First-principles data

[r²SCAN+rVV10] Eu1 Rb1 Sb1 [P4/nmm, #129], Eu-151 Moessbauer spectrometry: δ_IS (Eu, rel. to EuF3) = -9.3 mm/s, Eu quadrupole coupling constant = 5.65 mm/s, main component V_zz of the EFG tensor at Eu = 4.50 ×10²¹ V/m², (V_xx − V_yy)/V_zz at the Eu site = 0.00